- Y4PTe3 in Pm-3m: DFT (PBEsol) conventional cell volume 211.9 Å³, number of formula units Z 1
- C15H18ClF2NO in C2: r2SCAN+rVV10 conventional cell volume 1312 Å³, number of formula units Z 4
- Ca3Hg2As4 in C2/m: hybrid DFT (HSE06) conventional cell volume 435.0 Å³, number of formula units Z 2, volume per atom 24.17 Å³
- MgZn6O7 in R3m: DFT (PBEsol) conventional cell volume (hexagonal axes) 495.2 Å³, number of atoms in the cell 42
- FeO2 in I-42d: r2SCAN+U conventional cell volume (Z = 4) 176.4 Å³
- LaY in P3m1: DFT (PBE) conventional cell volume 139.0 Å³, number of formula units Z 2
- 2Ha-TaSe2: r2SCAN+rVV10 conventional cell volume 134.8 Å³, number of formula units Z 2
- Ba2MgAu2 in Ibam: DFT (r2SCAN) conventional cell volume 670.0 Å³, number of atoms in the cell 20
- GaTaO4 in Cmmm: DFT (r2SCAN) conventional cell volume 130.6 Å³, number of formula units Z 2
- VReCl6 in R-3: r2SCAN+U conventional cell volume (hexagonal axes) 530.4 Å³, number of atoms in the cell 24
- YZnIn2 in P4/mmm: DFT (PBEsol) conventional cell volume (4 atoms) 86.71 Å³
- Ge3S2Se in P-3m1: DFT (PBE) conventional cell volume 126.9 Å³, number of atoms in the cell 6
- CsNa2CuS2 in I4/mmm: BEEF-vdW conventional cell volume (12 atoms) 347.9 Å³, volume per atom 28.99 Å³
- ordered Zn0.5Cd0.5Te in P-4m2: DFT-LDA conventional cell volume (4 atoms) 119.9 Å³
- α-Mg3Bi2 in P-3m1: DFT (PBEsol) conventional cell volume (5 atoms) 137.7 Å³, volume per atom 27.54 Å³
- Rh5Au4 in I4/mmm: DFT (PBEsol) conventional cell volume (Z = 2) 271.5 Å³
- ZnCdS2 in Pmc2_1: DFT (r2SCAN) conventional cell volume 178.6 Å³, number of formula units Z 2
- PdNiIn2 in Fm-3m: DFT (PBEsol) conventional cell volume (16 atoms) 257.8 Å³, volume per atom 16.11 Å³
- Na3LiAgCl3Br2 in Imm2: r2SCAN+rVV10 conventional cell volume (Z = 2) 438.3 Å³
- InBiS2 in C2/c: DFT (r2SCAN) conventional cell volume (16 atoms) 405.7 Å³
- Lu5TiZn6 in Immm: DFT (PBEsol) conventional cell volume 460.5 Å³, number of atoms in the cell 24
- InAl3N2Sb2 in Cmm2: DFT (r2SCAN) conventional cell volume 312.6 Å³, number of formula units Z 2
- LaAlO3 in R3m: DFT (r2SCAN) conventional cell volume (hexagonal axes, Z = 3) 203.0 Å³
- Ni6Ge2Si in P-62m: PET-OMat-S (machine-learned potential) conventional cell volume 105.6 Å³, number of formula units Z 1
- α-quartz SiO2 in P3_221: BKS (force field) conventional cell volume 114.5 Å³, number of formula units Z 3
- WPt in Pmma: DFT (PBEsol) conventional cell volume 60.26 Å³, number of atoms in the cell 4, volume per atom 15.07 Å³
- MgOs2O6 in P312: DFT (r2SCAN) conventional cell volume 92.34 Å³, number of formula units Z 1
- In2Al4As5Bi in P3m1: AM05 conventional cell volume 313.7 Å³, number of atoms in the cell 12, volume per atom 26.14 Å³
- La2Ni3Ru in R-3m: DFT (r2SCAN) conventional cell volume (hexagonal axes, Z = 3) 301.7 Å³
- NbAuAl in P6_3/mmc: MS2 conventional cell volume (Z = 2) 99.25 Å³
- PbBi2RuO6 in Pmm2: DFT (r2SCAN) conventional cell volume (10 atoms) 164.4 Å³
- Ba8RhPd2Pt in Cmmm: DFT (r2SCAN) conventional cell volume 1046 Å³, number of atoms in the cell 24, volume per atom 43.57 Å³